Computed values

compound & symmetry & case & functional & lowest direct QP gap from one-shot GW starting from HSE06 [eV] & difference between the lowest direct and fundamental band gaps (E$_{dir}$ − E$_{g}$) from G₀W₀ on top of HSE06 [eV] \\
\hline
Rh3Ge5 & P21/c & start: HSE06 & G₀W₀@HSE06 & 0.53 & 0.13 \\